First-principles data

## RbHgMnCl5 in No. 15
r2SCAN+U+rVV10 results
magnetic moment per formula unit: 0.00 μB